Computed values

When Ta2Mg2O7 [No. 2] is calculated with GW (G0W0 from r²SCAN), the calculated band gap is 6.41 eV.